PBEsol gives ScTe (P63/mmc) a formation enthalpy of -1.2 eV/atom.